DFT results

trigonal Ga5Se6 (space group P-3)
functional: HSE06 hybrid DFT
magnetic moment: 0.00 μ_B/atom

rhombohedral CN6NbTi6 (space group R3m)
functional: r2SCAN meta-GGA
magnetic moment: 0.00 μ_B/atom

Sc3S (space group Cmcm)
functional: r2SCAN meta-GGA
plasma energy: 2.24 eV
Fermi-surface rms average of vF: 2.31 ×10⁵ m/s
λ × ρ0: 24.1 ×10⁻¹⁶ Ω m²
ħω_p,min: 0.78 eV
maximum plasma frequency: 2.93 eV
resistivity × MFP along the best axis: 15.0 ×10⁻¹⁶ Ω m²

orthorhombic FeO5Sr2Y (space group Cmc21)
functional: HSE06 hybrid DFT
computed lowest direct bandgap: 4.26 eV

Ba2CaAu4Ge3 (space group P-4m2)
functional: r2SCAN meta-GGA
volume per atom: 24.3 Å^3/atom

triclinic CsO8PtS2 (space group P-1)
functional: r2SCAN meta-GGA
shortest S–O distance: 1.44 angstrom
shortest Pt–O distance: 1.96 angstrom
shortest Cs–O distance: 3.15 angstrom

hexagonal Au2La (space group P6/mmm)
functional: r2SCAN meta-GGA
computed band gap: 0.00 eV

Hf4Fe3Cu (space group P4/mmm)
functional: r2SCAN meta-GGA
remark: the magnetic order is undecided
maximum local moment m_max: 1.31 μ_B
magnetisation μ0M: 0.05 T
magnitude of the spin polarisation P at the Fermi energy: 9 %

orthorhombic CuInS2 (space group Pna21), p-type transport
functional: r²SCAN + spin-orbit coupling
remark: The undoped crystal's own electrons and holes change the coefficient by 10 μV/K or more up to 10¹⁹ per cm³ at 600 K and up to 10²⁰ at 900 K, and the second set's often at heavier doping and lower temperature too. Those values, of which some even have their sign reversed, hang on the gap, and on giving electrons and holes the same relaxation time. r2SCAN usually makes a gap too narrow. HSE06 gives these bands a gap of 1.21 eV
peak relaxation-time-normalized power factor at room temperature: 10 ×10¹⁰ W/(m K² s)
peak relaxation-time-normalized power factor at 600 K: 27 ×10¹⁰ W/(m K² s)
peak relaxation-time-normalized power factor at 900 K: 38 ×10¹⁰ W/(m K² s)

cubic InRh2Ti (space group Fm-3m)
functional: r2SCAN meta-GGA
magnetic moment: 0.00 μ_B/atom

rhombohedral F3H2RbSi (space group R3m)
functional: r²SCAN+rVV10
density ρ: 2.42 g/cc
formation energy ΔEcp relative to the most competing phases: 43 meV/atom
cohesive energy (E_coh): 4.04 eV/atom

orthorhombic B4MnNbTa (space group Imm2), (010)-oriented surface, 8.0 Å thick layer
functional: MACE-MPA-0 (machine-learned potential)
surface energy: 2.81 J/m2

SrMg9Ag3 (space group C2/m)
functional: r2SCAN meta-GGA
bulk resistivity times mean free path along the axis where the product is largest: 15.5 ×10⁻¹⁶ Ω m²

weberite-type Dy3O7Ta (space group C2221)
functional: r2SCAN meta-GGA
volume per atom: 13.3 Å^3/atom

CdF2(110)/La3TaO7(001) interface, coincidence cell 2
functional: r²SCAN+rVV10
work of separation: 1.86 J/m2
closest atomic contact across the interface: 2.24 angstrom
dipole-induced potential shift at the interface: 1.40 eV

monoclinic Ge4O9Sn (space group C2), n-type carriers
functional: r²SCAN + spin-orbit coupling
Seebeck coefficient S at room temperature and doping concentration 1e+18 cm⁻³: -606 uV/K
Seebeck coefficient S at room temperature and doping concentration 1e+19 cm⁻³: -410 uV/K
Seebeck coefficient S at room temperature and doping concentration 1e+20 cm⁻³: -231 uV/K
Seebeck coefficient S at room temperature and doping concentration 1e+21 cm⁻³: -98 uV/K

orthorhombic BaLu2O4 (space group Pnma), lutetium-on-barium antisite defect (Lu(Ba))
functional: DD-RSH-CAM
remark: further charges may be stable
ZPL position for hole capture by a center of charge 0: 5.51 eV
relaxation energy E_rel (hole capture, initial charge 0): 1.21 eV
average vibrational quantum for hole capture by a center of charge 0: 43 meV
lower bound on the Huang–Rhys factor S for hole capture in charge state 0: 28.0
classical nonradiative hole-trapping barrier (defect charge 0 before capture): 3.81 eV
emission peak energy for radiative hole capture in charge state 0: 4.30 eV

tetragonal AgAl2Se4 (space group I-4)
functional: r²SCAN+rVV10
silver 4d density of states at the Fermi energy per eV per silver atom: 0.47
aluminum 3p density of states at the Fermi energy per eV per aluminum atom: 0.037
selenium 4p density of states at the Fermi energy per eV per selenium atom: 0.74

monoclinic Cl6InPuRb2 (space group P21/c)
functional: r²SCAN+rVV10
magnetisation μ0M: 0.18 T

tetragonal BeCdP4Si2 (space group I-4), T/K = 600
functional: r2SCAN meta-GGA
median mean free path of heat carriers: 83 nm
median phonon group velocity (heat-carrying modes): 3.2 km s⁻¹
thermal-conductivity-weighted median phonon lifetime: 27 ps

K6Cd3V4S16 (space group I-43d), temperature: 300
functional: Boltzmann equation in PET-MAD, on a structure that the potential relaxed and DFT didn't
average phonon thermal conductivity at room temperature from Boltzmann transport with an ML potential: 0.51 W/m·K
phonon thermal conductivity in the direction of highest conductivity at room temperature from Boltzmann transport calculations with an ML potential: 0.51 W/m·K
min. principal κL (300 K, BTE, MLIP): 0.51 W/m·K
lattice thermal conductivity anisotropy ratio κ_max/κ_min at room temperature (BTE, machine-learned potential): 1.00
mean lattice contribution to the thermal conductivity at room temperature with all elements monoisotopic (Boltzmann equation, machine-learnt potential): 0.52 W/m·K
mean frequency-normalised phonon linewidth at room temperature from MLIP-based Boltzmann transport: 6.27 %

rhombohedral Ag2Mg4Pd (space group R-3m)
functional: r2SCAN meta-GGA
bulk modulus: 64 GPa

trigonal Cl6InSb (space group P3)
functional: r²SCAN+rVV10
E_hull: 51 meV/atom
cohesive energy (E_coh): 2.89 eV/atom
density ρ: 3.32 g/cc
formation energy E_f calculated with spin–orbit coupling (SOC): -1.223 eV/atom

monoclinic AsO4Sb (space group P21/m)
functional: GW (G0W0@r²SCAN)
computed lowest direct bandgap: 5.88 eV
Z_VBM: 0.79
quasiparticle weight at the conduction band minimum: 0.82
computed band gap in the presence of spin-orbit coupling: 5.61 eV
computed Eg^dir (with SOC): 5.85 eV